When Cu3Pt2Sr (#191) is calculated with r2SCAN, the unit cell volume is 101.5 Å³ and the number of formula units Z is 1.